Ti2PdSi2 in P4/mbm, #127 by r²SCAN → nearest neighbours (Si–Si) 2.32 Å, nearest neighbours (Pd–Si) 2.44 Å, nearest neighbours (Ti–Si) 2.58 Å
GdAu3O6 in P63/mmc, #194 by r²SCAN → density 8.99 g/cm³, energy above competing phases 116 meV/atom, cohesive energy 4.13 eV/atom
Ag3SnTe2 in C2/m by r2SCAN+rVV10 → volume 27.4 Å³/atom
CsH3 in Cmcm, #63 by r²SCAN → mean electron effective mass 0.73 m_e